Crystal, Symmetry, System, Method, Remark, Result, measured
Cu3SiSe4, I-42m, -, r²SCAN, -, mass density 5.41 g/cm3; energy above the convex hull of competing phases -16 meV/atom; atomisation energy per atom 3.67 eV/atom; DOS(EF) 0.70 per eV per atom, -
Mg2Cd3Te5, I-4m2, -, r²SCAN, -, volume 34.7 Å³ per atom, -
BaCa₂Au₂, Cmc2₁, -, r²SCAN, -, N(EF) with SOC 0.60 per eV per atom, -
SrCu2O2, I41/amd, -, r²SCAN, -, mass density 5.62 g/cm3; atomisation energy per atom 4.58 eV/atom, "density 5.51 g/cm³ (single crystal, direct density measurement)"
BaRu2BP, I4mm, -, GGA-PBEsol, -, ρ(300 K) 19.6 μΩ cm, -
monoclinic Ga₂S₃, -, -, r²SCAN, signs depend on the cell's orientation, electronic EO coefficient r33^el -3.45 pm/V; electronic EO coefficient r23^el 1.65 pm/V; electronic EO coefficient r21^el -2.38 pm/V; electronic EO coefficient r62^el -2.33 pm/V; electronic EO coefficient r11^el 2.39 pm/V; electronic EO coefficient r42^el 1.57 pm/V, -
NiAu2Zn2, C2/m, -, r²SCAN, -, zz component of the Ni electric-field-gradient tensor in its principal axis system 3.11 ×10²¹ V/m²; EFG asymmetry (Ni) 0.73; Ni NQCC (absolute value) 12.2 MHz; highest NQR transition frequency for Ni 6.60 MHz; zz component of the Zn electric-field-gradient tensor in its principal axis system -1.85 ×10²¹ V/m²; EFG asymmetry (Zn) 0.41, -
LiV2O4, Fd-3m, element: Li, r²SCAN, -, theoretical Eg (Li-filled) 0.35 eV, -
AsSe₂, C2, -, r2SCAN+rVV10, -, single-crystal elastic constant C11 85.1 GPa; single-crystal elastic constant C12 20.0 GPa; single-crystal elastic constant C13 16.7 GPa; single-crystal elastic constant C22 26.7 GPa; single-crystal elastic constant C23 5.2 GPa; single-crystal elastic constant C33 22.3 GPa, -
AgFeBrCl₃, P1, -, r2SCAN+U+rVV10, -, closest Fe–Cl contact distance 2.21 angstrom; closest Fe–Br contact distance 2.36 angstrom; closest Ag–Cl contact distance 2.54 angstrom, -
MgMn₅O₈, I4̄m2, -, Boltzmann equation in r2SCAN+U, -, "wave-like tunneling fraction of the lattice thermal conductivity at 300 K from the Boltzmann transport equation with r2SCAN+U 3.75 %; mean phonon Γ/ω (r2SCAN+U, 300 K) 1.3 %", -
Fm-3m LaTe(100) on Fm-3m MgO(100), -, -, r2SCAN+rVV10, -, d_min (film–substrate) 2.95 angstrom; interface dipole 0.674 eV, -
pyrite-type GeN2, Pa-3, holes, HSE06 + SOC, -, thermoelectric power (TEP) at 300 K with doping of 1e+18 per cubic centimetre 587 μV/K; thermoelectric power (TEP) at 300 K with doping of 1e+19 per cubic centimetre 389 μV/K; thermoelectric power (TEP) at 300 K with doping of 1e+20 per cubic centimetre 197 μV/K; thermoelectric power (TEP) at 300 K with doping of 1e+21 per cubic centimetre 53 μV/K, -
Cs3Br2F, Cmcm, -, r2SCAN+rVV10, -, zz component of the F electric-field-gradient tensor in its principal axis system 0.27 ×10²¹ V/m²; EFG asymmetry (F) 0.20, -
LaZrPd₂Sb₂, P3̄m1, -, r²SCAN, -, average volume of lanthanum atoms by Bader partitioning 23.6 Å³; average volume of zirconium atoms by Bader partitioning 15.2 Å³; average volume of palladium atoms by Bader partitioning 21.0 Å³; average volume of antimony atoms by Bader partitioning 27.6 Å³, -
KMo3S3, P63/m, -, r2SCAN+rVV10, -, interband ε2 at 3 eV 15; interband ε2 at 5 eV 8.7, -